r2SCAN+U predicts that NiMgF5 (C2/c) has a principal EFG component V_zz at the Mg site of 1.65 ×10²¹ V/m², an EFG asymmetry parameter η at the Mg site of 0.38, a Mg quadrupolar coupling constant C_Q (absolute value) of 7.95 MHz, a highest zero-field quadrupole resonance frequency of the Mg nuclei of 2.32 MHz, a principal EFG component V_zz at the Ni site of -11.7 ×10²¹ V/m² and an EFG asymmetry parameter η at the Ni site of 0.23.